Calculated properties

LiTc$_2$Br$_8$ in P1, no. 1 | r2SCAN+rVV10 | unit cell volume 292.9 Å³ | number of formula units Z 1
La2MgZrS6 in P21/c | r2SCAN+rVV10 | volume of the unit cell (20 atoms) 451.6 Å³
Ge$_3$N$_2$P$_2$ in P2$_1$/m, no. 11 | LDA | cell volume V 225.7 Å³ | number of formula units Z 2
RbIn$_9$As$_8$Te$_2$ in R3m, no. 160 | r2SCAN+rVV10 | unit cell volume (hexagonal axes, Z = 3) 1823 Å³
LaAu$_2$Zn$_2$ in I4/mmm, no. 139 | r²SCAN | conventional cell volume (10 atoms) 208.6 Å³
TlCdClF$_2$ in P4mm, no. 99 | rev-vdW-DF2 | unit-cell volume 113.4 Å³ | number of formula units Z 1 | volume per atom 22.68 Å³
CaY3Fe in Pm-3m | r²SCAN | volume of the unit cell 157.7 Å³ | number of atoms in the cell 5
Y$_2$Bi$_2$Te in P4/nmm, no. 129 | r²SCAN | volume of the conventional unit cell (Z = 2) 308.5 Å³
ScTiN$_2$ in I4$_1$/amd, no. 141 | r²SCAN | unit cell volume (16 atoms) 165.1 Å³
inverse spinel NiFe$_2$O$_4$ in Imma, no. 74 | PBEsol | cell volume V 276.1 Å³ | number of atoms in the cell 28
In$_2$GaAlAs$_4$ in R3m, no. 160 | GFN1-xTB (tight binding) | conventional cell volume (hexagonal axes, 24 atoms) 589.4 Å³ | volume per atom 24.56 Å³
LaPt$_2$O$_4$ in I4$_1$/a, no. 88 | PBE | conventional cell volume 376.9 Å³ | number of atoms in the cell 28
Pt$_3$Fe in P4/mmm, no. 123 | PET-OMat-S (machine-learned potential) | unit cell volume (4 atoms) 59.62 Å³ | volume per atom 14.91 Å³
Li$_2$NiCuH$_6$ in Fm-3m, no. 225 | r²SCAN | conventional cell volume (Z = 4) 283.2 Å³ | volume per atom 7.080 Å³
InB2Sb3 in Imm2 | PET-OMAD-S (machine-learned potential) | unit cell volume (Z = 2) 265.8 Å³
vacancy-ordered double perovskite Tl$_2$ZrCl$_6$ | r2SCAN+rVV10 | cell volume 976.3 Å³ | number of formula units Z 4